First-principles data

We ran HSE06 on LaSc2CrTe6 (space group Cmc2_1) and found that its cell volume per atom is 33.3 Å3/atom. We ran r²SCAN+U on PbNi(SO4)2 (space group C2/m) and found that its cell volume per atom is 13.0 Å3/atom.